DFT results

Within PBEsol+D3(BJ), Mg3ZnSr3Si2 (space group P-62m) is found to have an atomic volume of 24.2 Å3/atom.